When BiSn in Fmmm is calculated with r2SCAN+rVV10, the n(Sn 5s) per atom summed over filled states is 1.6, the Sn 5s-band center vs. E_F (occupied states) is -6.91 eV, the n(Sn 5p) per atom summed over filled states is 2.4, the Sn 5p-band center vs. E_F (occupied states) is -3.03 eV, the n(Bi 6s) per atom summed over filled states is 1.9 and the Bi 6s-band center vs. E_F (occupied states) is -10.87 eV.
When C26H16N8O4 in P-1 is calculated with r2SCAN+rVV10, the n(N 2p) per atom summed over filled states is 3.5 and the barycentre of the filled part of the N 2p band referenced to the valence band edge E_v is -4.54 eV.
We ran r2SCAN+rVV10 on C10H12Cl2N4O2Zn in P-1 and found that its n(Zn 3d) per atom summed over filled states is 10, its barycentre of the filled part of the Zn 3d band referenced to the valence band edge E_v is -4.80 eV, its n(C 2p) per atom summed over filled states is 2.6, its barycentre of the filled part of the C 2p band referenced to the valence band edge E_v is -4.75 eV, its n(O 2p) per atom summed over filled states is 4.4 and its barycentre of the filled part of the O 2p band referenced to the valence band edge E_v is -4.29 eV.
We ran r2SCAN meta-GGA on AlMnVC in P-3m1 and found that its n(V 3d) per atom summed over filled states is 3.9, its V 3d-band center vs. E_F (occupied states) is -2.62 eV, its n(Mn 3d) per atom summed over filled states is 5.6, its Mn 3d-band center vs. E_F (occupied states) is -2.88 eV, its n(Al 3p) per atom summed over filled states is 2.4 and its Al 3p-band center vs. E_F (occupied states) is -3.67 eV.
When RhNi3Ca2As4 in P-4m2 is calculated with r2SCAN meta-GGA, the n(Ni 3d) per atom summed over filled states is 8.9, the Ni 3d-band center vs. E_F (occupied states) is -2.23 eV, the n(Rh 4d) per atom summed over filled states is 8.4, the Rh 4d-band center vs. E_F (occupied states) is -2.88 eV, the n(As 4s) per atom summed over filled states is 1.7 and the As 4s-band center vs. E_F (occupied states) is -11.75 eV.
We ran r2SCAN meta-GGA on GaNbAu2 in P4/mmm and found that its n(Au 5d) per atom summed over filled states is 9.5, its Au 5d-band center vs. E_F (occupied states) is -5.24 eV, its n(Nb 4d) per atom summed over filled states is 4.3, its Nb 4d-band center vs. E_F (occupied states) is -2.28 eV, its n(Ga 4s) per atom summed over filled states is 1.3 and its Ga 4s-band center vs. E_F (occupied states) is -6.55 eV.
We ran r2SCAN+U on PuUKCl6 in P-31c and found that its n(K 3p) per atom summed over filled states is 5.9, its barycentre of the filled part of the K 3p band referenced to the valence band edge E_v is -15.61 eV, its n(U 6d) per atom summed over filled states is 1.3, its barycentre of the filled part of the U 6d band referenced to the valence band edge E_v is -6.02 eV, its n(U 5f) per atom summed over filled states is 3.2 and its barycentre of the filled part of the U 5f band referenced to the valence band edge E_v is -1.42 eV.
When SbBO3 in P-1 is calculated with r2SCAN+rVV10, the n(Sb 5s) per atom summed over filled states is 1.6, the barycentre of the filled part of the Sb 5s band referenced to the valence band edge E_v is -6.54 eV, the n(Sb 5p) per atom summed over filled states is 1.5, the barycentre of the filled part of the Sb 5p band referenced to the valence band edge E_v is -4.46 eV, the n(B 2p) per atom summed over filled states is 1.0 and the barycentre of the filled part of the B 2p band referenced to the valence band edge E_v is -5.65 eV.
We ran r2SCAN meta-GGA on RhTa2Ti2 in I4/mmm and found that its n(Ti 3d) per atom summed over filled states is 2.8, its Ti 3d-band center vs. E_F (occupied states) is -1.67 eV, its n(Ta 5d) per atom summed over filled states is 4.1, its Ta 5d-band center vs. E_F (occupied states) is -1.74 eV, its n(Rh 4d) per atom summed over filled states is 8.3 and its Rh 4d-band center vs. E_F (occupied states) is -3.14 eV.
When Ga3IrNi2Ti3 in P-62m is calculated with r2SCAN meta-GGA, the n(Ga 4s) per atom summed over filled states is 1.2, the Ga 4s-band center vs. E_F (occupied states) is -7.36 eV, the n(Ga 4p) per atom summed over filled states is 2.6 and the Ga 4p-band center vs. E_F (occupied states) is -3.43 eV.
When Pt2Rh6Co in C2/m is calculated with r2SCAN meta-GGA, the n(Co 3d) per atom summed over filled states is 7.5, the Co 3d-band center vs. E_F (occupied states) is -2.97 eV, the n(Rh 4d) per atom summed over filled states is 8.2, the Rh 4d-band center vs. E_F (occupied states) is -2.99 eV, the n(Pt 5d) per atom summed over filled states is 8.9 and the Pt 5d-band center vs. E_F (occupied states) is -3.77 eV.
When AlNi4Mg3La16 in R3m is calculated with r2SCAN meta-GGA, the n(La 5d) per atom summed over filled states is 2.4, the La 5d-band center vs. E_F (occupied states) is -1.29 eV, the n(La 4f) per atom summed over filled states is 0.1, the La 4f-band center vs. E_F (occupied states) is -1.10 eV, the n(Ni 3d) per atom summed over filled states is 8.8 and the Ni 3d-band center vs. E_F (occupied states) is -2.11 eV.
We ran r2SCAN meta-GGA on Ga2Nb3TiC2 in P3m1 and found that its n(Ga 4p) per atom summed over filled states is 2.2, its Ga 4p-band center vs. E_F (occupied states) is -2.95 eV, its n(C 2p) per atom summed over filled states is 3.2 and its C 2p-band center vs. E_F (occupied states) is -4.48 eV.
We ran r2SCAN meta-GGA on ZnIn3 in R-3m and found that its n(Zn 3d) per atom summed over filled states is 10, its Zn 3d-band center vs. E_F (occupied states) is -7.63 eV, its n(In 5s) per atom summed over filled states is 1.3, its In 5s-band center vs. E_F (occupied states) is -4.90 eV, its n(In 5p) per atom summed over filled states is 2.0 and its In 5p-band center vs. E_F (occupied states) is -3.43 eV.
When Sc4As3 in I-43d is calculated with r2SCAN meta-GGA, the n(Sc 3d) per atom summed over filled states is 1.9, the Sc 3d-band center vs. E_F (occupied states) is -2.46 eV, the n(As 4s) per atom summed over filled states is 1.6, the As 4s-band center vs. E_F (occupied states) is -11.63 eV, the n(As 4p) per atom summed over filled states is 4.1 and the As 4p-band center vs. E_F (occupied states) is -3.63 eV.
We ran r2SCAN+rVV10 on alpha-anhydrous oxalic acid and found that its n(C 2p) per atom summed over filled states is 1.7, its barycentre of the filled part of the C 2p band referenced to the valence band edge E_v is -5.93 eV, its n(H 1s) per atom summed over filled states is 0.4, its barycentre of the filled part of the H 1s band referenced to the valence band edge E_v is -7.97 eV, its n(O 2p) per atom summed over filled states is 4.6 and its barycentre of the filled part of the O 2p band referenced to the valence band edge E_v is -3.75 eV.
We ran r2SCAN+rVV10 on PaCuFrSe3 in Cmcm and found that its n(Cu 3d) per atom summed over filled states is 9.7, its barycentre of the filled part of the Cu 3d band referenced to the valence band edge E_v is -2.72 eV, its n(Pa 6d) per atom summed over filled states is 2.5, its n(Pa 5f) per atom summed over filled states is 1.9, its barycentre of the filled part of the Pa 5f band referenced to the valence band edge E_v is -1.02 eV and its n(Se 4p) per atom summed over filled states is 4.6.
When Sr2ZnGa3 in Fmmm is calculated with r2SCAN meta-GGA, the n(Zn 3d) per atom summed over filled states is 10, the Zn 3d-band center vs. E_F (occupied states) is -7.23 eV, the n(Ga 4s) per atom summed over filled states is 1.3, the Ga 4s-band center vs. E_F (occupied states) is -6.22 eV, the n(Ga 4p) per atom summed over filled states is 2.8 and the Ga 4p-band center vs. E_F (occupied states) is -1.91 eV.
We ran r2SCAN meta-GGA on BaPdSnGe2 in I4mm and found that its n(Ba 5p) per atom summed over filled states is 6.0, its Ba 5p-band center vs. E_F (occupied states) is -13.60 eV, its n(Pd 4d) per atom summed over filled states is 9.3, its Pd 4d-band center vs. E_F (occupied states) is -3.41 eV, its n(Sn 5s) per atom summed over filled states is 1.5 and its Sn 5s-band center vs. E_F (occupied states) is -7.27 eV.
When Cu2Nb3N in P4132 is calculated with r2SCAN meta-GGA, the n(Nb 4d) per atom summed over filled states is 4.1, the Nb 4d-band center vs. E_F (occupied states) is -2.38 eV, the n(Cu 3d) per atom summed over filled states is 9.6, the Cu 3d-band center vs. E_F (occupied states) is -3.13 eV, the n(N 2p) per atom summed over filled states is 4.0 and the N 2p-band center vs. E_F (occupied states) is -5.58 eV.
When AuCeSb2 in P4/nmm is calculated with r2SCAN+rVV10, the n(Sb 5s) per atom summed over filled states is 1.6, the Sb 5s-band center vs. E_F (occupied states) is -9.41 eV, the n(Sb 5p) per atom summed over filled states is 3.4 and the Sb 5p-band center vs. E_F (occupied states) is -2.91 eV.
When CrMg2F6 in P42/mnm is calculated with r2SCAN+U, the n(Cr 3d) per atom summed over filled states is 4.3, the barycentre of the filled part of the Cr 3d band referenced to the valence band edge E_v is -1.92 eV, the n(F 2p) per atom summed over filled states is 5.8 and the barycentre of the filled part of the F 2p band referenced to the valence band edge E_v is -6.57 eV.
When Zn5Al in P4/mmm is calculated with r2SCAN meta-GGA, the n(Zn 3d) per atom summed over filled states is 10, the Zn 3d-band center vs. E_F (occupied states) is -7.92 eV, the n(Al 3p) per atom summed over filled states is 2.8 and the Al 3p-band center vs. E_F (occupied states) is -4.52 eV.
When PtPd2ZnO6 in Cmmm is calculated with r2SCAN meta-GGA, the n(Zn 3d) per atom summed over filled states is 9.9, the Zn 3d-band center vs. E_F (occupied states) is -5.83 eV, the n(Pd 4d) per atom summed over filled states is 8.0, the Pd 4d-band center vs. E_F (occupied states) is -4.61 eV, the n(Pt 5d) per atom summed over filled states is 8.0 and the Pt 5d-band center vs. E_F (occupied states) is -3.40 eV.